First-principles data

potassium cadmium trichloride (Pnma, #62) / r²SCAN+rVV10 / bulk modulus: 27 GPa